formula  symmetry  system  theory  remark  result
Mg4Se3S  R3m  -  r2SCAN+rVV10  -  d_h 0.1 pC/N; lowest eigenvalue of the piezoelectric strain tensor d_3jk (field along polar axis 3) -2.8 pC/N; largest shear piezoelectric strain constant 9.8 pC/N; maximum thickness-shear mode (TSM) coupling k² 4.2 %
CeGd3S6  P2_1/m  -  DFT-r2SCAN  -  largest sphere-integrated spin magnetic moment 6.97 Bohr magnetons
As2Br6Cl3Rb3  P-3m1  -  r2SCAN+rVV10  -  E above hull 2 meV/atom; cohesive energy 2.84 eV atom⁻¹; ρ 3.86 g cm⁻³
FeSi5  I4/mcm  -1% biaxial strain in the (001) plane  DFT-HSE06  -  V/N 12.6 A^3/atom
FeHfNS2  P321  -  r2SCAN+rVV10  -  ρ 6.61 g cm⁻³; formation energy ΔE_cp relative to the most competing phases 65 meV/atom; cohesive energy 5.75 eV atom⁻¹
GaN covered by amorphous Ti0.7Ta0.3O2.15  -  -  r2SCAN with hybrid band edges  a learned potential made the glass  hole tunneling barrier 1.025 eV
cubic Na3S4Sb  -  -  DFT-r2SCAN  -  E above hull 5 meV/atom; cohesive energy 3.13 eV atom⁻¹; ρ 2.87 g cm⁻³; energy of formation including the spin-orbit interaction -0.933 eV atom⁻¹
Ca12Al14O33  I-4  -  r2SCAN0  -  V/N 14.3 A^3/atom
Ca2Ir2Ni  Immm  -  DFT-r2SCAN  -  unscreened Drude plasma energy 5.60 eV; minimum unscreened plasma energy over polarizations 1.36 eV; lowest bulk plasmon energy 9.43 eV; plasmonic FOM (−Re ε/Im ε) at 633 nm 0.13; total solar absorptance of an opaque surface 45 %
Ca3ZnO4  Cmmm  electrons  r2SCAN with spin–orbit coupling  -  (PF/τ)_max (300 K) 2.5 ×10¹⁰ W/(m K² s); (PF/τ)_max (600 K) 6.8 ×10¹⁰ W/(m K² s); (PF/τ)_max (900 K) 12 ×10¹⁰ W/(m K² s)
C2MoU  Pnma  (001)-oriented surface, outermost layer C, subsurface U  DFT-r2SCAN  -  μ_loc (topmost U atoms) 1.17 Bohr magnetons
HfRb2S6Sc2  C2/m  -  r2SCAN+rVV10 shifted to the HSE06 gap  -  energy at which direct absorption first reaches 1 per micrometre 3.42 eV; calculated absorption onset relative to the band gap 0.82 eV; energy at which direct absorption first reaches 10 per micrometre 3.48 eV; absorption coefficient at 589 nm from direct transitions 0.00 per μm; limiting efficiency of a 0.5-micrometre-thick solar cell based on the direct absorption spectrum 1.2 %
BaMnO8Se2  R-3  -  r2SCAN+U  -  Curie temperature 0.99 K; molecular-field ordering temperature 2.1 K; Curie-Weiss temperature θ_CW 2.1 K; magnon bandwidth 0.32 meV
KLi3O4Ti  P-1  -  r2SCAN with spin–orbit coupling  -  valence-band spin splitting 0.00 meV; valence-band spin-splitting coefficient α 0.00 eV Å; SOC-induced conduction-band spin splitting 0.00 meV; conduction-band spin-splitting constant α 0.00 eV Å
CoTi6Zn5  Immm  -  DFT-r2SCAN  -  Ti 3d electron count per atom (filled states) 3.2; mean energy of the filled titanium 3d states measured from the Fermi level -1.49 eV; Co 3d electron count per atom (filled states) 7.7; mean energy of the filled cobalt 3d states measured from the Fermi level -2.37 eV; Zn 3d electron count per atom (filled states) 9.9; mean energy of the filled zinc 3d states measured from the Fermi level -7.32 eV
AlInPd4Y2  P-3m1  -  DFT-r2SCAN  -  color coordinate L* 74; CIELAB red-green coordinate a* 15; b* (CIELAB color) 13; chroma C* 21
Bi4HgIn4Se  R3m  -  GAM  -  V/N 42.0 A^3/atom
Si4Th3  Immm  (101)-oriented surface  DFT-r2SCAN  -  surface energy 1.10 J/m^2
AuLaNi4  P-6m2  neutral lanthanum monovacancy, 36-atom cell  DFT-PBEsol  doubtful: the average over energy may be far from the value at the Fermi level itself, and can even change the other way  electronic density of states near the Fermi level (within about 0.4 eV) 1.127 states/eV per atom
Ba2RhZn  P6_3/mmc  -  r2SCAN+rVV10  metallic, and in good metals electrons carry most of the heat  bulk modulus divided by modulus of rigidity 4.18; longitudinal acoustic velocity 2.36 km/s; speed of sound (transverse waves) 1.00 km/s; average sound velocity 1.13 km/s; T_D 102 K; amorphous limit of the lattice thermal conductivity 0.22 W/m-K
CuF5Pd  Immm  -  DFT-HSE06  -  calculated E_g (direct) 1.75 eV
LaPdPtY  Amm2  -  DFT-r2SCAN  -  average atomic basin volume of lanthanum from Bader analysis 21.8 Å^3; average atomic basin volume of yttrium from Bader analysis 16.2 Å^3; average atomic basin volume of palladium from Bader analysis 26.7 Å^3; average atomic basin volume of platinum from Bader analysis 30.2 Å^3
Cu3ErO8Pb2Sr2  P4/mmm  -  DFT-r2SCAN  -  ab-plane hole mass 0.38 m₀
PPtZr2  P2_1/m  -  DFT-r2SCAN  -  real dielectric function ε_1(633 nm) 5.6; imaginary dielectric function ε_2(633 nm) 16
NH4VO2(SO4)·3H2O  P21  holes  HSE06 with spin–orbit coupling  The holes are so heavy that they may hop rather than move in bands, which the calculation assumes  thermoelectric power at 900 K and a carrier density of 1e+18 cm⁻³ 858 μV/K; thermoelectric power at 900 K and a carrier density of 1e+19 cm⁻³ 660 μV/K; thermoelectric power at 900 K and a carrier density of 1e+20 cm⁻³ 462 μV/K; thermoelectric power at 900 K and a carrier density of 1e+21 cm⁻³ 264 μV/K
ordered Hg0.5Zn0.5S  Pmn2_1  -  DFT-r2SCAN  -  bulk modulus divided by modulus of rigidity 2.86; longitudinal acoustic velocity 4.00 km/s; speed of sound (transverse waves) 1.95 km/s; average sound velocity 2.19 km/s; T_D 231 K; amorphous limit of the lattice thermal conductivity 0.55 W/m-K
Ta5Sn  -  (010) film, about 14 Å thick ({110} on the underlying cubic axes), with V for the outermost Ta  DFT-PBEsol  doubtful  E_vac − E_F 4.41 eV
AgPt7  Fm-3m  -  DFT-r2SCAN  metallic, and in good metals electrons carry most of the heat  electron thermal conductivity k_e at room temperature (WF law) 63 W/m-K; bulk modulus divided by modulus of rigidity 3.51; longitudinal acoustic velocity 4.17 km/s; speed of sound (transverse waves) 1.89 km/s; average sound velocity 2.13 km/s; T_D 255 K; amorphous limit of the lattice thermal conductivity 0.71 W/m-K
Br2CeO  P6_3/mmc  -  r2SCAN+rVV10  -  V_zz(Br) 8.44 ×10²¹ V/m²; electric field gradient asymmetry η at the bromine nucleus 0.00; magnitude of C_Q(Br) 63.0 MHz; highest pure quadrupole resonance frequency of bromine 31.5 MHz
Bi2Pd5Sr  Immm  -  DFT-r2SCAN  -  avg. Im ε_inter for λ from 800 to 2500 nm 33
ordered Li2Se0.8S0.2  R-3m  -  DFT-r2SCAN  -  electron DOS mass m_de 0.82 m₀; N_c at room temperature 1.9e+19 cm⁻³; E_CB2 − E_CB1 0.59 eV; effective mass of holes 1.5 m₀; m*_DOS,h 2.7 m₀; valence-band effective DOS at room temperature 1.1e+20 cm⁻³
BiLa4NTe  Cmcm  -  r2SCAN+rVV10  -  V_zz(Bi) -11.4 ×10²¹ V/m²; electric field gradient asymmetry η at the bismuth nucleus 0.02; magnitude of C_Q(Bi) 116 MHz; highest pure quadrupole resonance frequency of bismuth 19.4 MHz; V_zz(N) -0.09 ×10²¹ V/m²; electric field gradient asymmetry η at the nitrogen nucleus 0.99